Crystal  Symmetry  Case  Method  Result
CsK4AuBi2  P6_3/mmc, no. 194  -  r²SCAN+rVV10  average Bader charge of Cs 0.69 e; average Bader charge of K 0.72 e; average Bader charge of Au -0.83 e; average Bader charge of Bi -1.38 e
Sr3In2P4  Pnnm  Li on Sr's site, site 4g at 0.29 0.2 0  HSE06  acceptor ionization energy (0/−) 0.02 eV; (0/−) acceptor level below the conduction band 1.31 eV